- Al₃CoNi₂ in P3m1: HSE net magnetic moment μ 0.4 μ_B/atom
- PdMnTe₂ in R3m: r²SCAN+rVV10 ε2^inter(0.5 eV) 33, ε2^inter(0.75 eV) 24, ε2^inter(1 eV) 22, ε2^inter(1.25 eV) 16, ε2^inter(1.5 eV) 9.6, ε2^inter(2 eV) 7.9